First-principles data

Q: What does PET-OMAD-S (machine-learned potential) give for AgScBaS2Se in Cmcm (at 2 GPa)?
A: The average volume per atom is 22.3 Å3/atom.

Q: What does r2SCAN give for Ni5Sc in F-43m?
A: The density of states at the Fermi level is 1.06 per eV per atom.

Task: estimate the r2SCAN, of the electrons alone, at long wavelengths result for ZnLaCsTe3 in Cmcm.
Answer: n_max − n_min 0.381 and refraction index 2.416

Task: estimate the r2SCAN result for Ir4Zr3Sc in Pmmm.
Answer: absorption cross section per unit volume of a small sphere in water from 400 to 700 nm 13 μm²/μm³ and absorption cross section per unit volume of a small sphere in water from 700 to 1350 nm 6.1 μm²/μm³